trigonal cesium bismuth bromide
functional: r2SCAN+rVV10
cell volume (14 atoms): 529.1 Å³
volume per atom: 37.79 Å³

B$_{3}$AlNP$_{3}$ in #38
functional: r2SCANh
volume of the conventional unit cell: 187.1 Å³
number of formula units Z: 2

Pb2Zr4N3 in P-3m1
functional: r2SCAN meta-GGA
volume of the unit cell (9 atoms): 158.0 Å³

titanium tungsten nitride (TiWN$_{2}$) in #156
functional: DFT (PBEsol)
cell volume: 46.56 Å³
number of formula units Z: 1

AgAlO2 in R-3m
functional: MACE-MPA-0 (machine-learned potential)
volume of the conventional unit cell (hexagonal axes): 130.7 Å³
number of formula units Z: 3

La$_{7}$PBr$_{12}$ in #148
functional: r2SCAN+rVV10
cell volume V (hexagonal axes): 2059 Å³
number of formula units Z: 3

vanadium cobalt germanide (V$_{6}$Co$_{16}$Ge$_{7}$) in #225
functional: DFT (PBE)
cell volume V (Z = 4): 1399 Å³

ordered Si$_{0.5}$Sn$_{0.5}$ in #156
functional: PET-OMat-S (machine-learned potential)
unit-cell volume: 279.8 Å³
number of atoms in the cell: 10
volume per atom: 27.98 Å³

hafnium tungsten nitride (HfWN$_{2}$) in #156
functional: r2SCAN meta-GGA
conventional cell volume (Z = 1): 52.43 Å³

Li-In compound LiIn in #123
functional: DFT (PBEsol)
volume of the conventional unit cell: 37.31 Å³
number of formula units Z: 1

Rb$_{2}$MgCl$_{2}$Br$_{2}$ in #139
functional: MACE-MPA-0 (machine-learned potential)
cell volume V (Z = 2): 450.1 Å³
volume per atom: 32.15 Å³

Cu$_{9}$(PO$_{4}$)$_{8}$ in #2
functional: r2SCAN+U
volume of the conventional unit cell: 584.1 Å³
number of formula units Z: 1

Cu-Ni-Sn compound CuNiSn$_{4}$ in #166
functional: DFT (PBEsol)
unit cell volume (hexagonal axes, 18 atoms): 373.3 Å³
volume per atom: 20.74 Å³

Sc-Ag-Cd compound ScAgCd$_{2}$ in #225
functional: DFT (PBEsol)
volume of the unit cell: 303.6 Å³
number of formula units Z: 4

C$_{6}$N$_{2}$Se$_{2}$S$_{2}$Cl$_{2}$ in #14
functional: r2SCAN+rVV10
cell volume V (Z = 2): 455.6 Å³
volume per atom: 16.27 Å³

ordered AlP$_{0.5}$As$_{0.5}$ in #156
functional: DFT (PBE)
unit-cell volume (4 atoms): 88.89 Å³

Ta-Nb-Mo-W compound Ta$_{8}$Nb$_{2}$MoW in #139
functional: DFT (PBEsol)
conventional cell volume: 413.9 Å³
number of formula units Z: 2
volume per atom: 17.25 Å³

silver telluride (AgTe) in #59
functional: rev-vdW-DF2
unit cell volume (4 atoms): 101.8 Å³

potassium nonachloroditungstate(III) (K$_{3}$W$_{2}$Cl$_{9}$) in #146
functional: r2SCAN meta-GGA
unit-cell volume (hexagonal axes): 1100 Å³
number of formula units Z: 3

ScTc3C in Pm-3m
functional: r2SCAN meta-GGA
cell volume V (Z = 1): 70.15 Å³
volume per atom: 14.03 Å³

Co-Cu-Al compound Co$_{3}$CuAl$_{2}$ in #99
functional: PET-OMat-S (machine-learned potential)
volume of the conventional unit cell (6 atoms): 70.57 Å³

niobium monocarbide (NbC) in #187
functional: PET-OMat-S (machine-learned potential)
cell volume V (2 atoms): 23.51 Å³

indium aluminum gallium nitride (InAlGaN$_{3}$) in #8
functional: DFT (PBE)
unit-cell volume: 303.8 Å³
number of atoms in the cell: 24

MgPd$_{7}$Se$_{16}$O$_{40}$ in #2
functional: HSE06+D3
unit cell volume: 913.9 Å³
number of atoms in the cell: 64

Fe6Ga2C in P4/mmm
functional: r2SCAN meta-GGA
unit cell volume: 104.7 Å³
number of formula units Z: 1

Ba$_{3}$NiSb$_{2}$O$_{9}$ in #164
functional: r2SCAN+U
unit cell volume (Z = 1): 204.0 Å³

Ta-Ni-Co compound TaNiCo$_{4}$ in #216
functional: HSE06 hybrid DFT
cell volume V (Z = 4): 294.7 Å³

Ga$_{3}$N$_{2}$As in #156
functional: DFT (PBEsol)
volume of the unit cell: 87.93 Å³
number of atoms in the cell: 6

rubidium (Rb) in #139
functional: DFT-LDA
volume of the conventional unit cell (2 atoms): 154.9 Å³

InGa$_{3}$N$_{3}$Sb in #156
functional: PET-MAD-S 1.6 (machine-learned potential)
unit cell volume (8 atoms): 133.0 Å³

copper rhodium sulfide (CuRhS$_{2}$) in #164
functional: r2SCAN meta-GGA
cell volume V: 60.28 Å³
number of atoms in the cell: 4

sodium manganese vanadium chloride (Na$_{18}$MnV$_{5}$Cl$_{36}$) in #3
functional: HSE06 hybrid DFT
cell volume (60 atoms): 1587 Å³